First-principles data

TiMo2 in #69 was studied in PET-OMAD-S (machine-learned potential), where its conventional cell volume (12 atoms) equals 184.4 Å³.